DFT results

r2SCAN run on InSr4Ba in P4/mmm finished: shortest Sr–In bond length = 3.52 Å, minimum Sr–Sr interatomic distance = 3.98 Å, minimum Ba–Ba interatomic distance = 4.10 Å
r2SCAN run on Sc8As3Se4S in R-3m finished: shortest Sc–S bond length = 2.64 Å, shortest Sc–As bond length = 2.67 Å, shortest Sc–Se bond length = 2.78 Å
r2SCAN run on CoVB in Cmcm finished: minimum B–B interatomic distance = 1.74 Å, shortest Co–B bond length = 2.20 Å, shortest V–B bond length = 2.22 Å
r2SCAN run on AlPd2MgLa in P4/nmm finished: shortest Pd–Al bond length = 2.51 Å, shortest Mg–Pd bond length = 2.75 Å, shortest La–Pd bond length = 3.31 Å
r2SCAN run on Fe2MgSr4O6S2 in P-4m2 finished: shortest Fe–O bond length = 1.90 Å, shortest Sr–O bond length = 2.46 Å, shortest Mg–S bond length = 2.48 Å
r2SCAN run on Sr4InAl in P-1 finished: minimum Al–Al interatomic distance = 2.63 Å, shortest Sr–Al bond length = 3.39 Å, shortest Sr–In bond length = 3.48 Å
r2SCAN run on Sc4C5 in Pbam finished: minimum C–C interatomic distance = 1.33 Å, shortest Sc–C bond length = 2.21 Å
r²SCAN+rVV10 run on LaBa5Te6 in C2/m finished: shortest La–Te bond length = 3.30 Å, shortest Ba–Te bond length = 3.45 Å
r²SCAN+rVV10 run on ScTl3Sb2Se6 in C2/m finished: shortest Sc–Se bond length = 2.74 Å, shortest Sb–Se bond length = 2.86 Å, shortest Tl–Se bond length = 3.22 Å
r2SCAN run on marcasite-type FeSe2 finished: shortest Fe–Se bond length = 2.36 Å
r2SCAN run on ScGeNbO6 in P4_2nm finished: shortest Ge–O bond length = 1.89 Å, shortest Nb–O bond length = 1.94 Å, shortest Sc–O bond length = 2.07 Å
r²SCAN+U run on MgV4Sb2(PO4)6 in C2 finished: shortest P–O bond length = 1.48 Å, shortest V–O bond length = 1.88 Å, shortest Mg–O bond length = 2.13 Å, shortest Sb–O bond length = 2.13 Å
r2SCAN run on AlCo2Si in Fm-3m finished: shortest Co–Al bond length = 2.41 Å, shortest Co–Si bond length = 2.41 Å
r2SCAN run on InRb3H6 in Cmc2_1 finished: shortest In–H bond length = 1.76 Å, shortest Rb–H bond length = 2.81 Å
r²SCAN+rVV10 run on SnBi3S6 in P2_1/m finished: shortest Sn–S bond length = 2.57 Å, shortest Bi–S bond length = 2.62 Å
r²SCAN+U run on In2FePbO6 in R3 finished: shortest Fe–O bond length = 2.01 Å, shortest In–O bond length = 2.13 Å, shortest Pb–O bond length = 2.23 Å
r2SCAN run on Fe2Pd5Pt in Pbam finished: shortest Fe–Pt bond length = 2.71 Å, shortest Fe–Pd bond length = 2.72 Å, minimum Pd–Pd interatomic distance = 2.73 Å
r2SCAN run on K2BaC2O6 in R-3m finished: shortest C–O bond length = 1.29 Å, shortest Ba–O bond length = 2.64 Å, shortest K–O bond length = 2.89 Å
r2SCAN run on GaIrCa4 in C2/c finished: shortest Ca–Ir bond length = 2.92 Å, shortest Ca–Ga bond length = 3.19 Å
r2SCAN run on FeRhIr2 in I-4m2 finished: shortest Fe–Ir bond length = 2.68 Å, shortest Fe–Rh bond length = 2.68 Å, shortest Rh–Ir bond length = 2.68 Å
r2SCAN run on Mg2Ag7 in Cmcm finished: minimum Ag–Ag interatomic distance = 2.85 Å, shortest Mg–Ag bond length = 2.85 Å
r2SCAN run on SnCo3Sc2 in P6_3/mmc finished: minimum Co–Co interatomic distance = 2.35 Å, shortest Co–Sn bond length = 2.65 Å, shortest Sc–Co bond length = 2.95 Å
r2SCAN run on AlZn3Cu4 in I4/mmm finished: shortest Cu–Zn bond length = 2.53 Å, shortest Cu–Al bond length = 2.54 Å
r2SCAN run on Cu6RhMg12 in Im-3 finished: minimum Cu–Cu interatomic distance = 2.39 Å, shortest Mg–Cu bond length = 2.53 Å, shortest Mg–Rh bond length = 2.86 Å